DFT results

r2SCAN+rVV10 run on P4O9 [R-3c] finished: phosphorus 3p occupation number per atom = 1.3, normalized first moment of the occupied P 3p projected density of states about the VBM = -5.69 eV, oxygen 2p occupation number per atom = 4.9, normalized first moment of the occupied O 2p projected density of states about the VBM = -3.77 eV
r²SCAN run on InCu2Sr2 [Immm] finished: copper 3d occupation number per atom = 9.8, barycentre of the filled part of the Cu 3d band referenced to the Fermi energy = -2.83 eV, indium 5s occupation number per atom = 1.6, barycentre of the filled part of the In 5s band referenced to the Fermi energy = -5.34 eV, indium 5p occupation number per atom = 3.3, barycentre of the filled part of the In 5p band referenced to the Fermi energy = -1.56 eV
r2SCAN+U+rVV10 run on MnNiCl4 [P2/m] finished: nickel 3d occupation number per atom = 8.3, normalized first moment of the occupied Ni 3d projected density of states about the VBM = -3.68 eV, manganese 3d occupation number per atom = 5.2, normalized first moment of the occupied Mn 3d projected density of states about the VBM = -2.78 eV, chlorine 3p occupation number per atom = 5.6, normalized first moment of the occupied Cl 3p projected density of states about the VBM = -2.73 eV
r2SCAN+rVV10 run on NaAg2IrCl8 [P2/m] finished: silver 4d occupation number per atom = 9.7, barycentre of the filled part of the Ag 4d band referenced to the Fermi energy = -2.80 eV, iridium 5d occupation number per atom = 7.2, barycentre of the filled part of the Ir 5d band referenced to the Fermi energy = -2.91 eV, chlorine 3p occupation number per atom = 5.4, barycentre of the filled part of the Cl 3p band referenced to the Fermi energy = -2.82 eV
r²SCAN run on Ni3Ca3Ge [Cmcm] finished: nickel 3d occupation number per atom = 9.0, barycentre of the filled part of the Ni 3d band referenced to the Fermi energy = -1.70 eV, germanium 4s occupation number per atom = 1.7, barycentre of the filled part of the Ge 4s band referenced to the Fermi energy = -8.92 eV, germanium 4p occupation number per atom = 3.6, barycentre of the filled part of the Ge 4p band referenced to the Fermi energy = -3.09 eV
r2SCAN+rVV10 run on C16H12MnN2O4 [P-1] finished: carbon 2p occupation number per atom = 2.5, normalized first moment of the occupied C 2p projected density of states about the VBM = -6.09 eV, oxygen 2p occupation number per atom = 4.8, normalized first moment of the occupied O 2p projected density of states about the VBM = -4.53 eV
r²SCAN run on Co2Zr3Si7 [P2/m] finished: zirconium 4d occupation number per atom = 3.3, barycentre of the filled part of the Zr 4d band referenced to the Fermi energy = -3.17 eV, cobalt 3d occupation number per atom = 8.1, barycentre of the filled part of the Co 3d band referenced to the Fermi energy = -2.78 eV, silicon 3p occupation number per atom = 2.8, barycentre of the filled part of the Si 3p band referenced to the Fermi energy = -4.63 eV
r2SCAN+rVV10 run on Sr2Si2Se5 [P21/c] finished: silicon 3p occupation number per atom = 2.4, selenium 4p occupation number per atom = 4.8, normalized first moment of the occupied Se 4p projected density of states about the VBM = -2.11 eV
r2SCAN+rVV10 run on Nb6ZrCl18 [R-3] finished: zirconium 4d occupation number per atom = 2.4, niobium 4d occupation number per atom = 3.8, normalized first moment of the occupied Nb 4d projected density of states about the VBM = -3.31 eV, chlorine 3p occupation number per atom = 5.3, normalized first moment of the occupied Cl 3p projected density of states about the VBM = -4.56 eV
r²SCAN run on Zn3Pd2Hf3 [P-62m] finished: hafnium 5d occupation number per atom = 3.2, barycentre of the filled part of the Hf 5d band referenced to the Fermi energy = -2.48 eV, palladium 4d occupation number per atom = 9.1, barycentre of the filled part of the Pd 4d band referenced to the Fermi energy = -4.48 eV, zinc 3d occupation number per atom = 9.9, barycentre of the filled part of the Zn 3d band referenced to the Fermi energy = -7.31 eV
r2SCAN+U run on alpha-V2Mn2O7 finished: manganese 3d occupation number per atom = 5.1, normalized first moment of the occupied Mn 3d projected density of states about the VBM = -2.76 eV, vanadium 3d occupation number per atom = 2.9, normalized first moment of the occupied V 3d projected density of states about the VBM = -4.82 eV, oxygen 2p occupation number per atom = 4.9, normalized first moment of the occupied O 2p projected density of states about the VBM = -4.01 eV
r2SCAN+U run on YFe(AsO4)2 [I-4m2] finished: yttrium 4d occupation number per atom = 1.1, normalized first moment of the occupied Y 4d projected density of states about the VBM = -2.80 eV, iron 3d occupation number per atom = 5.6, normalized first moment of the occupied Fe 3d projected density of states about the VBM = -6.12 eV, arsenic 4s occupation number per atom = 0.5, normalized first moment of the occupied As 4s projected density of states about the VBM = -8.14 eV
r²SCAN run on Y2Zr3Ge4 [P21/c] finished: yttrium 4d occupation number per atom = 2.1, barycentre of the filled part of the Y 4d band referenced to the Fermi energy = -2.12 eV, zirconium 4d occupation number per atom = 3.1, barycentre of the filled part of the Zr 4d band referenced to the Fermi energy = -1.82 eV, germanium 4s occupation number per atom = 1.3, barycentre of the filled part of the Ge 4s band referenced to the Fermi energy = -8.68 eV
r²SCAN run on Sn2ZnMgBa [I-4m2] finished: tin 5p occupation number per atom = 3.9, barycentre of the filled part of the Sn 5p band referenced to the Fermi energy = -2.55 eV
r²SCAN run on Os4Sm3Ge13 [Pm-3n] finished: samarium 5d occupation number per atom = 2.2, barycentre of the filled part of the Sm 5d band referenced to the Fermi energy = -3.11 eV, osmium 5d occupation number per atom = 7.2, barycentre of the filled part of the Os 5d band referenced to the Fermi energy = -2.77 eV, germanium 4s occupation number per atom = 1.5, barycentre of the filled part of the Ge 4s band referenced to the Fermi energy = -8.51 eV
r²SCAN run on HfAgAu4 [C2/m] finished: hafnium 5d occupation number per atom = 3.1, barycentre of the filled part of the Hf 5d band referenced to the Fermi energy = -2.92 eV, silver 4d occupation number per atom = 9.8, barycentre of the filled part of the Ag 4d band referenced to the Fermi energy = -4.48 eV, gold 5d occupation number per atom = 9.6, barycentre of the filled part of the Au 5d band referenced to the Fermi energy = -4.71 eV